r2SCAN run on Zn2(AsO4)(OH) (Pnnm) finished: mean phonon frequency (Zn) = 172 cm-1, mean phonon frequency (H) = 1697 cm-1, mean phonon frequency (As) = 332 cm-1, mean phonon frequency (O) = 454 cm-1